DFT results

Ca2SnS4 [Pnma], at 300 K by r²SCAN+rVV10 => κ_lat 3.6 W/m·K, lattice thermal conductivity without isotope scattering 3.6 W/m·K, phonon thermal conductivity κph in grains of size 100 nm 2.2 W/m·K, lattice thermal diffusivity αL 2.5 mm²/s, CV/V 1.43 MJ/(m³ K), heat-capacity-weighted anharmonic linewidth (% of frequency) 1.6
Ag6Mo2O7ClF3 [P3m1] by r2SCAN => bulk modulus K 70 GPa
ZnTiN2 [P3m1] by r2SCAN => mass per unit volume 5.516 g/cm^3, mean nearest-neighbour (NN) spacing 1.984 Å, a 3.070 Å, lattice parameter c 5.211 Å, mean distance d_avg of the 6 nearest atoms from the Ti site 2.093 Å
BaBi2F11 [Ibam] by r2SCAN => Bi NQCC (absolute value) 307 MHz, highest Bi NQR frequency 51.1 MHz
trigonal O8SrZn7 [P3m1], on the lattice of CaZn7O8 by vdW-DF-cx => mh* (harmonic average over directions) 0.657 m_0
YFe4B [P6/mmm] by r2SCAN => hyperbolic bandwidth 0.00 eV, average interband dielectric loss factor ε″ over the 800–2500 nm band 38
(211) tetragonal AgCuGeTe4Zn surface [I-4] by r²SCAN+rVV10 => specific surface energy 0.47 J/m²
A15 Cr3Si by PBE0 => formation energy per atom -0.05 eV per atom [measured: formation enthalpy -33 kcal/mol, or -0.358 eV/atom (298 K)]
orthorhombic AlBa2NbO6 [Pmmm], on the lattice of Pb2AlNbO6 by M05-2X => theoretical bandgap 4.93 eV
Ca2RuSbO6 [C2/m] by r2SCAN => formation energy per atom -2.19 eV per atom
cubic HoTl (100) on trigonal Tm2O2S (01-11) by r²SCAN+rVV10 => shortest interfacial contact distance 2.17 Å, interface dipole potential 0.67 eV
hexagonal GdIr3Pt2 [P6/mmm] by MACE-MPA-0 (machine-learned potential) (remark: without LO-TO splitting) => top zone-centre optical mode 185 cm-1